r2SCAN run on tetragonal PdTa in P4/mmm (remark: without LO-TO splitting) finished: highest-frequency Γ mode without LO–TO splitting = 180 cm^-1
PBE0+SOC run on rhombohedral O₆SnTiZn₂ in R3 (remark: without LO-TO splitting) finished: highest-frequency Γ mode without LO–TO splitting = 755 cm^-1
HSE12s run on hexagonal Ga₂LaLuNi₄ in P-6m2 (remark: without LO-TO splitting) finished: highest-frequency Γ mode without LO–TO splitting = 233 cm^-1
HSE06 run on ZrTiSi in I4/mmm (remark: without LO-TO splitting) finished: highest-frequency Γ mode without LO–TO splitting = 344 cm^-1
PBEsol run on orthorhombic Mg₂Sc in Cmcm (remark: without LO-TO splitting) finished: highest-frequency Γ mode without LO–TO splitting = 259 cm^-1
r2SCAN run on cubic Ce₃Ni₆Si₂ in Im-3m (remark: has imaginary modes; without LO-TO splitting) finished: highest-frequency Γ mode without LO–TO splitting = 327 cm^-1
CHGNet 0.3.0+D3(BJ) (machine-learned potential) run on monoclinic O₆SrV₂ in C2/m (remark: without LO-TO splitting) finished: highest-frequency Γ mode without LO–TO splitting = 883 cm^-1
r²SCAN+rVV10 run on cubic Au₃Bi₄Sm₃ in I-43d (remark: without LO-TO splitting) finished: highest-frequency Γ mode without LO–TO splitting = 146 cm^-1
PBEsol run on tetragonal BaN₂ in I4/mmm (remark: without LO-TO splitting) finished: highest-frequency Γ mode without LO–TO splitting = 1578 cm^-1
r2SCAN run on orthorhombic HfO₄Sn in Cmmm (remark: without LO-TO splitting) finished: highest-frequency Γ mode without LO–TO splitting = 778 cm^-1
r²SCAN+rVV10 run on orthorhombic Na₂HPO₃·5H₂O in Pmn2₁ (remark: without LO-TO splitting) finished: highest-frequency Γ mode without LO–TO splitting = 3580 cm^-1
SevenNet-l3i5 (machine-learned potential) run on MgCdRh8Zn4Sn2 in I4/mmm (remark: without LO-TO splitting) finished: highest-frequency Γ mode without LO–TO splitting = 268 cm^-1